- CuNi2S4 (Cmmm): r²SCAN per-atom electron population of the occupied Cu(3d) states 9.6, centre of gravity of the occupied Cu 3d states with respect to the Fermi energy -2.78 eV, per-atom electron population of the occupied Ni(3d) states 8.5, centre of gravity of the occupied Ni 3d states with respect to the Fermi energy -2.97 eV, per-atom electron population of the occupied S(3p) states 4.6, centre of gravity of the occupied S 3p states with respect to the Fermi energy -4.11 eV
- In4Ga3Sn2 intermetallic (C2/c): r²SCAN cell volume per atom 24.5 A^3/atom
- Cu(H2PO2)2 (P21/c): r²SCAN+rVV10 out-of-plane distance between a layer's outermost nuclei 6.07 Å, single-layer strain on separation from the parent crystal 0.0 %, stacking period per layer in the parent crystal 6.98 Å, closest interlayer contact distance 2.51 Å
- Zr2CO (R-3m): GGA-PBEsol lowest optical phonon frequency at Γ (imaginary shown as negative) 183.0 1/cm, ab-plane electron-phonon resistivity at 300 K 11.79 uOhm cm, ρc (phonon-limited, 300 K) 32.11 uOhm cm, electron-phonon coupling strength λ 0.454, average distance an electron travels between collisions at 300 K 7.956 nm
- Cs2CuRuCl6 (cesium copper ruthenium chloride) (P-3m1): r²SCAN+rVV10 EFG Vzz (Cl) 13.5 ×10²¹ V/m², Cl quadrupolar asymmetry parameter ηQ 0.63, modulus of the chlorine nuclear quadrupole coupling e²Qq/h 26.6 MHz, highest NQR transition frequency for Cl 14.1 MHz
- film of hexagonal Hf5Si3(0001) on cubic SrF2(111): r²SCAN+rVV10 minimum atom–atom distance between film and substrate 2.11 Å, potential step due to the interface dipole 1.91 eV
- CaBi2O5 (calcium bismuth oxide) (Pbca): r²SCAN Frohlich constant for electrons 1.80, binding energy of the electron polaron 93 meV, electron polaron mass 0.80 m_0, effective LO phonon energy ħω_LO 50 meV
- CaSn3Se4 (calcium tin selenide) (Pm), 119Sn Mössbauer parameters: r²SCAN+rVV10 ⟨δ⟩ relative to CaSnO3 or SnO2 3.50 mm/s
- Mg14MnCu (P-6m2): r²SCAN worst-axis resistivity scaling figure of merit ρ0 × λ 16.3 ×10⁻¹⁶ Ω m², spin polarization of the current 26 %
- C5H8Se3 (C2/c): r²SCAN+D3(BJ) (remark: doubtful) harmonic mean of the directional hole effective masses 1.931 m_0
- TaNb3Ru4 (P4/mmm), (001) surface, ending in half a plane of Nb over Ru: r²SCAN work function 2.76 eV
- Zr3Pd4Sb4 (zirconium palladium antimonide) (I-42m): r²SCAN ab-plane effective electron mass 1.0 m_0, conduction-band effective mass along c 0.62 m_0